DFT results

| compound | space group | system | method | remark | result |
|---|---|---|---|---|---|
| Li8Ta2O9 | P-1 | - | DFT-r2SCAN | without LO-TO splitting | maximum zone-center phonon frequency (no LO-TO splitting) 840 cm^-1 |
| Na2CN2 | Pa-3 | - | DFT-r2SCAN | - | V/N 15 Å³/atom |
| ZnGa2GeN4 | Pmn21 | - | DFT-r2SCAN | - | V/N 11 Å³/atom |
| LaPt2Cu | R-3m | - | DFT-r2SCAN | - | Fermi-level DOS including spin-orbit effects 0.44 per eV per atom; E_coh with spin-orbit coupling 5.27 eV atom⁻¹ |
| Ag4SnSb | P4mm | - | DFT-r2SCAN | - | E_f 0.1 eV atom⁻¹ |
| BaAu6Si2 | P4/mmm | - | DFT-r2SCAN | - | σ_abs/V for a small spherical nanoparticle in water at λ = 400–700 nm 19 μm²/μm³; σ_abs/V for a small spherical nanoparticle in water at λ = 700–1350 nm 10 μm²/μm³ |
| BaH2SiP4O14 | P-1 | hole transport | HSE06 with spin–orbit coupling | The holes are so heavy that they may hop rather than move in bands, which the calculation assumes | highest power factor normalised by the relaxation time at 300 K 9.6 ×10¹⁰ W/(m K² s); highest power factor normalised by the relaxation time at 900 K 10 ×10¹⁰ W/(m K² s) |
| C9H14EuN3O10S3 | P-1 | - | r²SCAN+rVV10 | - | valence-band effective DOS at 300 K 5e+20 cm^-3; separation of the two highest valence bands in the VBM spin channel 0.03 eV; separation of the valence-band edges of the two spin channels 0.01 eV |